Calculated properties

compound	symmetry	theory	effective density of states for holes at room temperature [per cm³]	separation of the two highest valence bands in the VBM spin channel [eV]	absolute energy difference between the majority- and minority-spin VBMs [eV]
columbite Nb₂NiO₆	-	r2SCAN+U	4.1e+20	0.00	0.30
Se₄SnTl₂U	P2/m, #10	r2SCAN+rVV10	6.6e+18	0.06	0.09
B₂Co₄O₂₅S₆	P1̄, #2	r2SCAN+U	6.9e+20	0.09	0.07
O₁₃Ti₇	P1̄, #2	r2SCAN+U	2.7e+20	0.08	0.17